1. Ga$_4$As$_3$Bi (Pmm2, No. 25): DFT-PBE unit-cell volume (8 atoms) 208.9 Å³, volume per atom 26.11 Å³
2. Rb$_2$YIO$_6$ (Fm$\bar{3}$m, No. 225): DFT-PBE unit-cell volume (40 atoms) 595.2 Å³
3. MgBePbSiAs$_4$ (C2, No. 5): hybrid DFT (HSE06) unit-cell volume (Z = 6) 1118 Å³
4. InGaAl4Sb4P2 (Cm): DFT (r2SCAN) unit-cell volume 649.2 Å³, number of atoms in the cell 24
5. Cs$_2$LiFeO$_4$ (I$\bar{4}$, No. 82): r2SCAN+rVV10 unit-cell volume 279.2 Å³, number of formula units Z 2
6. CaK2I4 (C2/m): DFT (r2SCAN) unit-cell volume 595.4 Å³, number of formula units Z 2, volume per atom 42.53 Å³
7. Ga$_3$Al$_2$As$_4$Sb (Imm2, No. 44): GFN1-xTB (tight binding) unit-cell volume 478.7 Å³, number of formula units Z 2
8. BeCuAgGeSe4 (I-4): DFT (r2SCAN) unit-cell volume 347.2 Å³, number of formula units Z 2
9. Hg$_2$GaAlO$_4$ (P$\bar{3}$m1, No. 164): PBE+U unit-cell volume (8 atoms) 105.9 Å³, volume per atom 13.24 Å³
10. Zr$_2$IBrCl$_2$ (Pm, No. 6): r2SCAN+rVV10 unit-cell volume (6 atoms) 149.6 Å³, volume per atom 24.93 Å³
11. Be$_2$Nb (P6/mmm, No. 191): MS-B86bl unit-cell volume 34.99 Å³, number of formula units Z 1
12. Hg$_3$TeO$_6$ (Ia$\bar{3}$, No. 206): DFT (r2SCAN) unit-cell volume 2504 Å³, number of formula units Z 16, volume per atom 15.65 Å³